Computed values

crystal & space group & functional & result \\
\hline
titanium dioxide & I4$_1$/amd & MACE-MPA-0 (machine-learned potential) & unit-cell volume 298.4 Å³; number of atoms in the cell 12; volume per atom 24.87 Å³ \\
Ge1 Si10 Sn3 & R3m & DFT-PBEsol & unit-cell volume (hexagonal axes, 42 atoms) 964.9 Å³ \\